DFT results

We ran r2SCAN+rVV10 on rhombohedral Ti8C5(01-12)/cubic PbS(100) (remark: this method failed a lab check: work of separation) and found that its interface separation energy is 2.30 J m-2.
When monoclinic Co2Al9(001)/tetragonal Cu2CdSnTe4(001) is calculated with r2SCAN+rVV10 (remark: this method failed a lab check: work of separation), the interface separation energy is 1.26 J m-2.
We ran r2SCAN+rVV10 on Pm-3m Ba3SnO(110) on P63/mmc MoS2(0001) (remark: this method failed a lab check: work of separation) and found that its interface separation energy is 0.680 J m-2.
When rhombohedral RbLaO2(10-14)/tetragonal CuGaSe2(110) is calculated with r2SCAN+rVV10, the interface separation energy is 0.656 J m-2, the shortest interfacial contact distance is 1.81 angstrom and the potential step due to the interface dipole is -2.21 eV.
We ran r2SCAN+rVV10 on monoclinic HgCdO2(100)/hexagonal CdS(11-20) and found that its interface separation energy is 0.553 J m-2, its shortest interfacial contact distance is 2.28 angstrom and its potential step due to the interface dipole is -0.388 eV.
When hexagonal La(0001)/tetragonal HgI2(001) is calculated with r2SCAN+rVV10 (remark: this method failed a lab check: work of separation), the interface separation energy is 2.11 J m-2.
When rhombohedral Al4C3(0001)/monoclinic Bi2O3(010) is calculated with r2SCAN+rVV10, the interface separation energy is 0.73 J m-2, the shortest interfacial contact distance is 1.85 angstrom and the potential step due to the interface dipole is 0.53 eV.
We ran r2SCAN+rVV10 on hexagonal TaB2(0001)/GaSe(0001) (P63/mmc), lattice match 2 (remark: this method failed a lab check: work of separation) and found that its interface separation energy is 1.54 J m-2.
We ran r2SCAN+rVV10 on tetragonal Zr3Ge(100)/cubic Cu3Au(110) and found that its interface separation energy is 3.37 J m-2, its shortest interfacial contact distance is 2.53 angstrom and its work function of Zr3Ge minus that of Cu3Au is -1.09 eV.
When rhombohedral RbHoO2(10-14)/orthorhombic InBr(111) is calculated with r2SCAN+rVV10, the interface separation energy is 0.704 J m-2, the shortest interfacial contact distance is 2.19 angstrom and the potential step due to the interface dipole is -1.75 eV.
We ran r2SCAN+rVV10 on monoclinic Al2O3(100)/tetragonal ZnAl2Se4(100) and found that its interface separation energy is 0.18 J m-2, its shortest interfacial contact distance is 3.06 angstrom and its potential step due to the interface dipole is 0.14 eV.
In experiments on Ag on C (graphite), the work of adhesion is 0.25 J/m² (1273 K, liquid metal, contact angle). When Ag(001) on C(110) (diamond structure) is calculated with r2SCAN+rVV10 (remark: this method failed its lab check), the work of interfacial separation per unit area is 1.97 J m-2, the work of adhesion (capped at twice the metal surface energy) is 1.97 J m-2 and the contact angle is 59 deg.
When cubic ErMg(100)/cubic PtP2(100) is calculated with r2SCAN+rVV10 (remark: this method failed a lab check: work of separation), the interface separation energy is 3.49 J m-2.
We ran r2SCAN+rVV10 on cubic ScPt3(100)/orthorhombic InGaN2(100) [wurtzite (11-20)] (remark: this method failed a lab check: work of separation) and found that its interface separation energy is 3.57 J m-2.
When cubic RuTe2(110)/cubic Ca3PN(110) is calculated with r2SCAN+rVV10, the interface separation energy is 1.19 J m-2, the shortest interfacial contact distance is 2.12 angstrom and the potential step due to the interface dipole is 2.58 eV.
When P63/mcm Sc5Si3(10-10) on Pm-3m SrTiO3(100) is calculated with r2SCAN+rVV10 (remark: this method failed a lab check: work of separation), the interface separation energy is 2.70 J m-2.
We ran r2SCAN+rVV10 on rhombohedral LaCuO2(01-12)/tetragonal BiOBr(001) and found that its interface separation energy is 0.37 J m-2, its shortest interfacial contact distance is 3.31 angstrom and its potential step due to the interface dipole is -0.31 eV.
When orthorhombic TlAgTe(100)/rhombohedral Al2O3(01-12) is calculated with r2SCAN+rVV10, the interface separation energy is 0.552 J m-2, the shortest interfacial contact distance is 2.62 angstrom and the potential step due to the interface dipole is -0.505 eV.
When Ni(001) on PtCoO2(01−12) (delafossite structure) is calculated with r2SCAN+rVV10, the work of interfacial separation per unit area is 3.15 J m-2, the work of adhesion (capped at twice the metal surface energy) is 3.15 J m-2, the contact angle is 85 deg and the interface spacing is 1.60 angstrom.
When hexagonal Ti(0001)/rhombohedral Bi(0001) is calculated with r2SCAN+rVV10, the interface separation energy is 1.81 J m-2, the shortest interfacial contact distance is 2.68 angstrom and the work function of Ti minus that of Bi is 0.522 eV.
We ran r2SCAN+rVV10 on cubic TiPtGe(110)/cubic Cu3VS4(110) and found that its interface separation energy is 1.72 J m-2, its shortest interfacial contact distance is 2.28 angstrom and its potential step due to the interface dipole is -1.74 eV.
We ran r2SCAN+rVV10 on P63/mmc C(0001) on I4/mmm TaNi2(110) and found that its interface separation energy is 0.61 J m-2, its shortest interfacial contact distance is 2.24 angstrom and its work function of C minus that of TaNi2 is -0.50 eV.
When I4/mmm NbPd3(101) on P6/mmm BaAg5(10-10) is calculated with r2SCAN+rVV10, the interface separation energy is 3.04 J m-2, the shortest interfacial contact distance is 2.63 angstrom and the work function of NbPd3 minus that of BaAg5 is 0.39 eV.
When rhombohedral Ba3Nb2O8(0001)/orthorhombic Bi2TeO6(110) is calculated with r2SCAN+rVV10, the interface separation energy is 0.87 J m-2, the shortest interfacial contact distance is 2.16 angstrom and the potential step due to the interface dipole is -2.18 eV.
When cubic ZnTe(111)B/rhombohedral Bi2GeTe4(0001) is calculated with r2SCAN+rVV10, the interface separation energy is 0.34 J m-2 and the shortest interfacial contact distance is 2.71 angstrom.
We ran r2SCAN+rVV10 on P63/mmc Ti2AlC(0001) on I-42m Ag2ZnSnS4(103) (remark: this method failed a lab check: work of separation) and found that its interface separation energy is 3.72 J m-2.
When cubic Co2MnSn(110)/orthorhombic LaYO3(100) is calculated with r2SCAN+rVV10 (remark: this method failed a lab check: work of separation), the interface separation energy is 1.34 J m-2.
When Be(0001) on Ta-ended TaB2(0001) (aluminium diboride structure) is calculated with r2SCAN+rVV10, the work of interfacial separation per unit area is 4.69 J m-2, the work of adhesion (capped at twice the metal surface energy) is 3.99 J m-2, the contact angle is 0 deg and the interface spacing is 1.91 angstrom.
When Pb(001)/Ta2C(0001) is calculated with r2SCAN+rVV10, the work of interfacial separation per unit area is 2.49 J m-2, the work of adhesion (capped at twice the metal surface energy) is 0.93 J m-2, the contact angle is 0 deg and the interface spacing is 2.47 angstrom.
When tetragonal MgF2(110)/tetragonal ZrSiO4(100) is calculated with r2SCAN+rVV10, the interface separation energy is 0.715 J m-2, the shortest interfacial contact distance is 2.12 angstrom and the potential step due to the interface dipole is 0.782 eV.
We ran r2SCAN+rVV10 on 2L-HfSe2 (remark: this method failed a lab check: work of separation) and found that its separation work is 0.284 J m-2.
We ran r2SCAN+rVV10 on hexagonal AgAlO2(10-10)/tetragonal Ga2AsP(100) [zincblende (110)] and found that its interface separation energy is 0.70 J m-2, its shortest interfacial contact distance is 2.01 angstrom and its potential step due to the interface dipole is -0.76 eV.